{"formula": "orthorhombic black P", "xc": "SCAN+rVV10", "unit cell volume [Å³]": 157.0, "number of atoms in the cell": 8}
{"formula": "AgCu", "sg": "Pm-3m", "xc": "PET-OMat-S (machine-learned potential)", "volume of the unit cell (2 atoms) [Å³]": 29.62}
{"formula": "tetragonal PtS", "sg": "P42/m", "xc": "HSE06", "conventional cell volume [Å³]": 273.0, "number of formula units Z": 8}
{"formula": "tetragonal Mg4PdCu", "sg": "I422", "xc": "HSE06", "cell volume V [Å³]": 223.4, "number of atoms in the cell": 12}
{"formula": "tetragonal YSc2SiC", "sg": "P4/mmm", "xc": "PBEsol", "volume of the conventional unit cell [Å³]": 91.91, "number of formula units Z": 1}
{"formula": "monoclinic WAlSe4", "sg": "C2/m", "xc": "PET-MAD-S 1.6 (machine-learned potential)", "cell volume V (24 atoms) [Å³]": 521.9}
{"formula": "monoclinic Sr2MnHgO2Se2", "sg": "Cm", "xc": "PBEsol", "unit cell volume [Å³]": 345.0, "number of formula units Z": 2}
{"formula": "SbSeO", "sg": "I4/mmm", "xc": "LAK", "conventional cell volume (Z = 4) [Å³]": 240.7}
{"formula": "rhombohedral B4AlNSb4", "sg": "R3m", "xc": "SevenNet-0 (machine-learned potential)", "unit-cell volume (hexagonal axes) [Å³]": 508.5, "number of atoms in the cell": 30, "volume per atom [Å³]": 16.95}
{"formula": "trigonal Ac3Ga6O14", "sg": "P321", "xc": "r2SCAN", "unit cell volume [Å³]": 315.8, "number of formula units Z": 1}
{"formula": "trigonal Cu3Ru3Ir2", "sg": "P-3m1", "xc": "r2SCAN", "cell volume V (16 atoms) [Å³]": 211.4, "volume per atom [Å³]": 13.22}
{"formula": "trigonal CdGeN2", "sg": "P3m1", "xc": "PBE", "unit-cell volume (Z = 1) [Å³]": 57.42}
{"formula": "orthorhombic Li4Fe3VO8", "sg": "Cmm2", "xc": "r2SCAN+U", "unit cell volume [Å³]": 569.6, "number of formula units Z": 4}
{"formula": "orthorhombic KMnO4", "sg": "Pnna", "xc": "r2SCAN", "cell volume V (24 atoms) [Å³]": 403.0, "volume per atom [Å³]": 16.79}
{"formula": "rhombohedral RuPdSi4", "sg": "R-3m", "xc": "PBE", "unit cell volume (hexagonal axes) [Å³]": 282.5, "number of atoms in the cell": 18}
{"formula": "tetragonal Ag2MgGeTe4", "sg": "I-42m", "xc": "HSE06+D3", "unit cell volume [Å³]": 485.3, "number of atoms in the cell": 16}
{"formula": "trigonal Ti2SiCrC4", "sg": "P3m1", "xc": "HSE06", "cell volume V (8 atoms) [Å³]": 94.49}
{"formula": "rock salt SrO", "xc": "N12", "volume of the conventional unit cell [Å³]": 134.7, "number of formula units Z": 4}
{"formula": "tetragonal Cu2PdZn3", "sg": "P4/mmm", "xc": "PBEsol", "volume of the unit cell [Å³]": 76.78, "number of atoms in the cell": 6, "volume per atom [Å³]": 12.80}
{"formula": "tetragonal Zn2SnO4", "sg": "P4122", "xc": "r2SCAN", "volume of the unit cell (Z = 4) [Å³]": 324.0, "volume per atom [Å³]": 11.57}
{"formula": "GeSb2S4", "sg": "I-4m2", "xc": "MACE-MPA-0 (machine-learned potential)", "unit cell volume (14 atoms) [Å³]": 328.1}
{"formula": "monoclinic ordered Hf0.25Zr0.25Ti0.5O2", "sg": "Pm", "xc": "PBE", "volume of the conventional unit cell (12 atoms) [Å³]": 229.7, "volume per atom [Å³]": 19.14}
{"formula": "tetragonal NiPtCo6", "sg": "P4/nmm", "xc": "EAM (force field)", "unit cell volume [Å³]": 183.5, "number of formula units Z": 2}
{"formula": "Ru2SiGe", "sg": "P21", "xc": "PET-OMat-S (machine-learned potential)", "volume of the unit cell [Å³]": 111.6, "number of atoms in the cell": 8}
{"formula": "α-cristobalite SiO2", "sg": "P41212", "xc": "MACE-MPA-0 (machine-learned potential)", "unit cell volume (12 atoms) [Å³]": 186.1}
{"formula": "Rh2GaSn2", "sg": "P-3m1", "xc": "r2SCAN", "unit cell volume [Å³]": 90.35, "number of formula units Z": 1}
{"formula": "orthorhombic WTi2Al3", "sg": "Amm2", "xc": "PBEsol", "cell volume V [Å³]": 185.2, "number of atoms in the cell": 12}
{"formula": "tetragonal Ti2Ni2Ga", "sg": "P4/mbm", "xc": "r2SCAN+rVV10", "cell volume V [Å³]": 135.3, "number of formula units Z": 2}
{"formula": "tetragonal UFe2B2", "sg": "I4/mmm", "xc": "r2SCAN", "conventional cell volume [Å³]": 109.9, "number of formula units Z": 2}
{"formula": "tetragonal K2Mn5As4", "sg": "P-4m2", "xc": "r2SCAN", "volume of the unit cell (Z = 1) [Å³]": 251.1}
{"formula": "RhCu2Ga", "sg": "P4/mmm", "xc": "r2SCAN-L", "conventional cell volume [Å³]": 51.62, "number of formula units Z": 1, "volume per atom [Å³]": 12.90}
{"formula": "trigonal ordered In0.5Al0.5As0.5Sb0.5", "sg": "P3m1", "xc": "PET-OMat-S (machine-learned potential)", "unit-cell volume (4 atoms) [Å³]": 118.9, "volume per atom [Å³]": 29.73}